Simulation summary

tetragonal BiGa2Ir4Nb4Sb (I-4, no. 82) | DFT-PBEsol (remark: doubtful) | mean electron effective mass: 0.24 m_e
tetragonal Cu2O2Sr (I4_1/amd, no. 141) | r2SCAN+D4 (remark: doubtful: the result may have an error that comes from the set-up or the analysis) | mean electron effective mass: 0.53 m_e
monoclinic AcCeNa2Te4 (P2/m, no. 10) | r2SCAN+rVV10 | mean electron effective mass: 24.00 m_e
Mn2O3F (Cmcm) | r2SCAN+U | mean electron effective mass: 0.49 m_e
rhombohedral AgBa2N (R3m, no. 160) | r2SCAN+rVV10 | mean electron effective mass: 0.31 m_e
rhombohedral La2NiO6Ti (R-3, no. 148) | r2SCAN+rVV10 (remark: not the ground state; doubtful) | mean electron effective mass: 1.19 m_e
triclinic C9H6FeO8 (P-1, no. 2) | r2SCAN+rVV10 | mean electron effective mass: 42.00 m_e
Ba4Au2AsP (P2/m) | DFT-PBEsol (remark: doubtful) | mean electron effective mass: 0.24 m_e